DFT results

Calculations on Mg3Zn2Se5 (space group I-4m2) (+3% uniaxial strain along [110]) with r2SCAN meta-GGA yield a strain energy per atom of 2.575 meV atom⁻¹ and a uniaxial stress σ (positive in tension) of 1.160 GPa. Calculations on Ti6CrSb2 (titanium chromium antimonide) (space group Amm2) (-1% uniaxial strain along [001]) with MACE-MPA-0 (machine-learned potential) (remark: doubtful: it relaxed to a cell whose proportions differ from the given one's by over 8%) yield a strain energy per atom of 0.565 meV atom⁻¹ and a uniaxial stress σ (positive in tension) of -1.052 GPa. Calculations on V2Cu (space group Fmmm) (+2.4% biaxial strain in the (001) plane, other dimensions held) with MACE-MPA-0 (machine-learned potential) yield a strain energy per atom of 14.85 meV atom⁻¹ and a ⟨σ∥⟩ (tension positive) of 7.237 GPa. With SevenNet-0+D3(BJ) (machine-learned potential), we obtain for TaAs (tantalum arsenide) (space group I4_1md) (+1.5% uniaxial strain along [001]) a strain energy per atom of 1.376 meV atom⁻¹ and a uniaxial stress σ (positive in tension) of 1.671 GPa. Calculations on In2GaTe3 (indium gallium telluride) (space group P-3m1) (-1% biaxial strain in the (0001) plane) with vdW-DF2 (remark: doubtful) yield a strain energy per atom of 0.992 meV atom⁻¹. With r2SCAN meta-GGA, we obtain for ordered Hf0.25Ti0.75Se2 (space group C2/m) (+1.5% biaxial strain in the (001) plane) a strain energy per atom of 2.666 meV atom⁻¹ and a ⟨σ∥⟩ (tension positive) of 1.358 GPa. With PET-OMat-S (machine-learned potential), we obtain for LaNiSb (lanthanum nickel antimonide) (space group P6_3/mmc) (+3.6% biaxial strain in the (10-10) plane, other dimensions held) a strain energy per atom of 30.80 meV atom⁻¹ and a ⟨σ∥⟩ (tension positive) of 5.290 GPa. Calculations on BaCrO4 (barium chromium oxide) (space group I4_1/a) (-0.5% uniaxial strain along [100]) with DFT (PBEsol) yield a strain energy per atom of 0.054 meV atom⁻¹ and a uniaxial stress σ (positive in tension) of -0.150 GPa. With PET-OMAD-S (machine-learned potential), we obtain for wurtzite-derived Zn2PN3 (+2.4% uniaxial strain along [100]) a strain energy per atom of 4.667 meV atom⁻¹ and a uniaxial stress σ (positive in tension) of 5.905 GPa. Calculations on BaTiNb2O8 (barium titanium niobium oxide) (space group P-3m1) (+3% uniaxial strain along [11-20], other dimensions held) with r2SCAN meta-GGA yield a strain energy per atom of 6.525 meV atom⁻¹ and a uniaxial stress σ (positive in tension) of 4.098 GPa. With MACE-MPA-0 (machine-learned potential), we obtain for LaAuSO2 (space group P21) (-3.6% biaxial strain in the (001) plane, other dimensions held) a strain energy per atom of 16.52 meV atom⁻¹ and a ⟨σ∥⟩ (tension positive) of -3.899 GPa. Calculations on Pt5S3Se5Te2 (space group P3m1) (-3% biaxial strain in the (0001) plane, other dimensions held) with r2SCAN+D3(BJ) (remark: doubtful: two programs disagree under rVV10) yield a strain energy per atom of 28.44 meV atom⁻¹. With MACE-MPA-0 (machine-learned potential), we obtain for SrMgS2O8 (space group R-3) (+3% biaxial strain in the (0001) plane, other dimensions held) a strain energy per atom of 9.562 meV atom⁻¹ and a ⟨σ∥⟩ (tension positive) of 3.793 GPa. With r2SCAN meta-GGA, we obtain for the Y-Pd-Al compound YPd5Al4 (space group P4/mmm) (-0.75% uniaxial strain along [100]) (remark: doubtful: the k-mesh, or the interpolation on it, may be too coarse) a strain energy per atom of 0.334 meV atom⁻¹ and a uniaxial stress σ (positive in tension) of -0.970 GPa. Calculations on BaSr3O8 (space group Fmmm) (-2% uniaxial strain along [001]) with vdW-DF yield a strain energy per atom of 4.351 meV atom⁻¹ and a uniaxial stress σ (positive in tension) of -3.652 GPa. Calculations on the Yb-Co-Ga compound YbCo2Ga2 (space group I4/mmm) (-3% biaxial strain in the (001) plane, other dimensions held) with r2SCAN meta-GGA yield a strain energy per atom of 21.31 meV atom⁻¹ and a ⟨σ∥⟩ (tension positive) of -7.634 GPa.